DFT results

1. Y2Ti2O7 in P-1: r2SCAN ε(0) 28.5
2. BaGeAs2O8 in C2/m, -3% biaxial strain in the (001) plane: r2SCAN ε(0) 9.3
3. monoclinic Tb3ONSe2 in #12: r2SCAN ε(0) 15.0
4. orthorhombic AsPO5 in #19: r2SCAN ε(0) 7.9
5. CaAl2Si2-type BaCd2As2: r2SCAN and r2SCAN+rVV10 ε(0) 20.2
6. KNa2AsO4 in I-42m: PBEsol ε(0) 7.2
7. tetragonal B2PN in #122: LDA ε(0) 8.9
8. RbNaO in P4/nmm: r2SCAN ε(0) 11.9
9. orthorhombic Cs2PdS2 in #71: PBEsol ε(0) 10.1
10. CuAlBr4 in I-4: PBEsol ε(0) 5.0
11. triclinic Sc2Te5O13 in #2: r2SCAN and r2SCAN+rVV10 ε(0) 16.7
12. monoclinic DyP5 in #11: r2SCAN ε(0) 13.5
13. tetragonal MgZnGeS4 in #82, -1.2% uniaxial strain parallel to [110]: PBEsol ε(0) 8.7
14. LiSrBi in Pnma: r2SCAN and r2SCAN+rVV10 ε(0) 17.7
15. cubic ZnO2, -1.5% (001) biaxial strain: PBEsol ε(0) 10.4
16. rutile MnF2 in #136: LDA ε(0) 9.5
17. ceria (CeO2), -4.5% (110) biaxial strain: PBEsol ε(0) 24.5; vs measured: unstrained CeO2 (Fm-3m): static permittivity 26 (bulk)
18. LaInF6 in Fm-3m, -1% biaxial strain in the (001) plane: r2SCAN ε(0) 6.3
19. beta-AgVO3 in Cm: r2SCAN ε(0) 16.4
20. Ni2In-type Rb2S in #194: r2SCAN and r2SCAN+rVV10 ε(0) 13.7
21. tetragonal Cs2SeF2Cl4 in #139, +0.75% uniaxial strain parallel to [110]: r2SCAN ε(0) 7.1
22. monoclinic Ca2InVO6 in #14: r2SCAN ε(0) 50.4
23. orthorhombic KBi2CuS4 in #36: r2SCAN ε(0) 94.2
24. CaGeO3 in I41/a: r2SCANh ε(0) 9.9; vs measured: CaGeO3 (phase not stated): static permittivity 8.9 (ceramic, at 10 GHz)